Calculated properties

Q: What does DFT-PBEsol give for Mg2C (space group Fm-3m) (-1.5% biaxial strain in the (001) plane)?
A: The hole mass (harmonic mean over directions) is 0.675 m_e, the energy relative to the unstrained cell is 5.611 meV/atom and the mean in-plane stress, positive in tension is -4.605 GPa.

Q: What does DFT-PBEsol give for BeCdMg4S6 (space group P2/m)?
A: The hole mass (harmonic mean over directions) is 0.800 m_e, the shear modulus (Hill average) is 29.75 GPa, the Young's modulus (Hill average) is 79.53 GPa, the Poisson's ratio (Hill average) is 0.337 and the longitudinal speed of sound in a polycrystal is 6.003 km/s.

Q: What does GLLB-SC give for ordered SiS0.5Se1.5 (space group C2/m) (C2/m-type order, 50% pairs of dissimilar atoms)?
A: The hole mass (harmonic mean over directions) is 1.817 m_e.

Q: What does DFT (LDA) give for an isolated sheet of SiSe2 (space group P-4m2) (3L)?
A: The hole mass (harmonic mean over directions) is 0.530 m_e.

Task: estimate the DFT-PBEsol result for Sn2NiFeNb2 (space group I-42d).
Answer: hole mass (harmonic mean over directions) 2.444 m_e, shear modulus (Hill average) 80.05 GPa, Young's modulus (Hill average) 207.1 GPa, elastic constant C11 301.9 GPa and elastic constant C12 98.68 GPa

Task: estimate the TM result for Sn2CaS3 (space group P-3m1).
Answer: hole mass (harmonic mean over directions) 0.207 m_e

Task: estimate the DFT-r2SCAN result for AuAg2Na3F6 (space group C2/m) (remark: doubtful).
Answer: hole mass (harmonic mean over directions) 5.451 m_e

Q: What does rMGGAC give for PbZr3Ba4O12 (space group Im-3m) (remark: doubtful)?
A: The hole mass (harmonic mean over directions) is 1.283 m_e.